{"formula": "SmZnGa3", "sg": "I-4m2", "xc": "r²SCAN", "remark": "4f moments left out", "net spin moment [μB/atom]": 0.00}
{"formula": "FeNaO₆Pd₂", "sg": "C2/m, #12", "xc": "r2SCAN+U", "site magnetic moment (max.) [μ_B]": 3.98, "spontaneous magnetization [T]": 0.00, "energy advantage of parallel spin alignment over the best alternative arrangement [meV per magnetic atom]": -5.7}
{"formula": "Au₂S", "sg": "Pn3̄m, #224", "case": "ε_biax = +1% in the (001) plane", "xc": "HSE06@PBE", "calculated band gap [eV]": 2.54}
{"formula": "CuF₆Pd₂", "sg": "P2₁/c, #14", "xc": "HSE06", "calculated Eg (direct) [eV]": 3.49}
{"formula": "Ba₃O₄Sn", "case": "2D slab, uniaxial Δa/a0 = +2% at fixed transverse dimensions, with a the shortest lattice vector", "xc": "HSE06@PBE", "calculated band gap [eV]": 1.31}
{"formula": "HKPt", "sg": "I4/mmm, #139", "xc": "r2SCAN+rVV10", "volume [Å^3/atom]": 19.2}
{"formula": "Br₄CaCd", "sg": "P2/m, #10", "case": "2D slab, thickness 1 layer", "xc": "LDA", "cleavage energy [J/m²]": 0.14}
{"formula": "orthorhombic perovskite NdO₃V", "xc": "r2SCAN+U", "remark": "4f moments left out", "site magnetic moment (max.) [μ_B]": 1.48, "spontaneous magnetization [T]": 0.00, "energy advantage of parallel spin alignment over the best alternative arrangement [meV per magnetic atom]": -16}